Simulation summary

DFT-PBEsol predicts that Bi5SbWO12 in P1 has a unit cell volume (Z = 1) of 285.6 Å³.
DFT (r2SCAN) predicts that Sc3TiTa4C8 in C2/m has a unit cell volume of 363.8 Å³, a number of formula units Z of 2 and a volume per atom of 11.37 Å³.
hybrid DFT (HSE06) gives V8CrMn in C2/m a unit cell volume of 250.8 Å³ and a number of atoms in the cell of 20.
DFT-PBEsol gives CuSnBi in F-43m a unit cell volume (12 atoms) of 284.4 Å³.
r2SCAN+rVV10 gives anorpiment (As₂S₃) a unit cell volume of 493.8 Å³ and a number of formula units Z of 4.
PET-MAD-S 1.6+D3(BJ) (machine-learned potential) predicts that Ba₃WO₆ in R3̄ has a unit cell volume (hexagonal axes) of 1094 Å³ and a number of formula units Z of 6.
GAM predicts that YVO4 in I41/amd has a unit cell volume of 329.2 Å³, a number of atoms in the cell of 24 and a volume per atom of 13.72 Å³.
DFT-PBEsol gives CSi5 in I-4m2 a unit cell volume (Z = 2) of 196.3 Å³.
HSE06+D3 gives Al4TeSeS2 in P1 a unit cell volume (16 atoms) of 409.1 Å³ and a volume per atom of 25.57 Å³.
rev-vdW-DF2 predicts that Bi5SbS4Te5 in P3m1 has a unit cell volume of 454.9 Å³ and a number of formula units Z of 1.
DFT-PBE gives YSi2 in P6/mmm a unit cell volume (Z = 1) of 57.66 Å³.
DFT (r2SCAN) predicts that Co₅Al in Cmmm has a unit cell volume (12 atoms) of 135.2 Å³ and a volume per atom of 11.27 Å³.
MACE-MPA-0 (machine-learned potential) gives Fe₃CoPd₄ in C2/m a unit cell volume of 222.8 Å³, a number of formula units Z of 2 and a volume per atom of 13.93 Å³.
DFT-PBEsol predicts that SiP₃ in Im3̄m has a unit cell volume (Z = 2) of 116.6 Å³.
DFT (r2SCAN) gives La₂Pt in P2₁/c a unit cell volume of 376.8 Å³ and a number of formula units Z of 4.
DFT-PBE predicts that PrSF in P4/nmm has a unit cell volume of 112.3 Å³ and a number of atoms in the cell of 6.
revTPSS gives Pt₃Te₂ in R32 a unit cell volume (hexagonal axes) of 311.1 Å³ and a number of atoms in the cell of 15.
DFT (LDA) gives CsCl-type NiMn a unit cell volume (Z = 1) of 22.76 Å³.
DFT-PBEsol gives In₃GaTe₂Se₂ in C2 a unit cell volume of 441.2 Å³ and a number of formula units Z of 2.
hybrid DFT (HSE06) predicts that gittinsite (CaZrSi₂O₇) has a unit cell volume of 273.8 Å³ and a number of atoms in the cell of 22.
DFT-PBEsol predicts that Na₂Se in P3̄m1 has a unit cell volume of 83.93 Å³ and a number of formula units Z of 1.
SevenNet-0 (machine-learned potential) gives Ti₃Sn₅O₁₆ in C2 a unit cell volume (48 atoms) of 562.4 Å³.
hybrid DFT (HSE06) predicts that LiHF2 in Pnnm has a unit cell volume (Z = 2) of 64.48 Å³.
DFT-PBEsol gives Fe₂Ru₉Cu in P4/mmm a unit cell volume of 153.0 Å³, a number of formula units Z of 1 and a volume per atom of 12.75 Å³.
DFT (r2SCAN) gives Sc₄Pd₂In₅ in P2/m a unit cell volume (Z = 1) of 234.6 Å³.
SevenNet-l3i5 (machine-learned potential) gives Mg2CdZnTe4 in R3m a unit cell volume (hexagonal axes, 24 atoms) of 810.4 Å³.
r2SCAN+rVV10 predicts that KPtPaSe3 in Cmcm has a unit cell volume of 608.4 Å³ and a number of formula units Z of 4.
DFT (r2SCAN) predicts that CeAgPb in P63mc has a unit cell volume of 160.7 Å³ and a number of formula units Z of 2.
r2SCAN+rVV10 predicts that BaSrRhIn in R3m has a unit cell volume (hexagonal axes) of 457.2 Å³, a number of formula units Z of 3 and a volume per atom of 38.10 Å³.
MACE-MPA-0 (machine-learned potential) gives AgH₂AlCO₅ in Imma a unit cell volume (40 atoms) of 426.1 Å³ and a volume per atom of 10.65 Å³.
DFT (r2SCAN) gives CrB-type ScSi a unit cell volume (8 atoms) of 145.1 Å³ and a volume per atom of 18.13 Å³.
DFT (LDA) predicts that La₂NiCu₃ in Pmm2 has a unit cell volume of 112.4 Å³, a number of atoms in the cell of 6 and a volume per atom of 18.73 Å³.